{"formula": "Ca3Sn2O7", "sg": "#139", "xc": "GW (G0W0 from r²SCAN)", "calculated Eg (direct) [eV]": 5.115}
{"formula": "SrIn2SnO6", "sg": "R-3", "case": "+1% biaxial strain in the (0001) plane", "xc": "HSE06", "calculated Eg (direct) [eV]": 3.881, "energy relative to the unstrained structure [meV/atom]": 2.744, "average in-plane normal stress (+ tensile, − compressive) [GPa]": 3.007}
{"formula": "antimony selenide bromide", "sg": "#186", "xc": "GW (G0W0 from LDA)", "calculated Eg (direct) [eV]": 1.357}
{"formula": "potassium lanthanum sulfide", "sg": "#166", "case": "-3% uniaxial strain along [1-100]", "xc": "PBEsol", "calculated Eg (direct) [eV]": 2.627}
{"formula": "Ba2Al2O5", "sg": "#123", "case": "at 20 GPa", "xc": "PBEsol+D3(BJ)", "calculated Eg (direct) [eV]": 0.901}
{"formula": "CsRbSn2O3", "sg": "#166", "case": "-2.4% biaxial strain in the (10-10) plane, other dimensions held", "xc": "HISS", "calculated Eg (direct) [eV]": 1.847, "energy relative to the unstrained structure [meV/atom]": 6.167, "average in-plane normal stress (+ tensile, − compressive) [GPa]": -1.768}
{"formula": "AgSeO3", "sg": "#11", "case": "+4.5% biaxial strain in the (001) plane, other dimensions held", "xc": "AM05", "calculated Eg (direct) [eV]": 0.931}
{"formula": "HfGeN2O", "sg": "I4mm", "xc": "HSE06", "calculated Eg (direct) [eV]": 2.223, "G_VRH [GPa]": 40.25, "VRH Young's modulus [GPa]": 111.6, "C11 [GPa]": 188.2, "C12 [GPa]": 175.2, "C13 [GPa]": 105.0}
{"formula": "CdZn5Te6", "sg": "#156", "xc": "HSE06", "calculated Eg (direct) [eV]": 1.906}
{"formula": "minrecordite CaZnC2O6", "xc": "HSE06", "calculated Eg (direct) [eV]": 7.099, "harmonic average of the effective mass of holes over crystal directions [mₑ]": 2.279}
{"formula": "alpha-dimagnesium tricarbide", "xc": "HSE06", "calculated Eg (direct) [eV]": 3.538}
{"formula": "CdO", "sg": "R3m", "lab value": "CdO (Fm-3m): smallest direct gap 2.3 eV (approximate)", "xc": "r²SCANh", "calculated Eg (direct) [eV]": 0.824}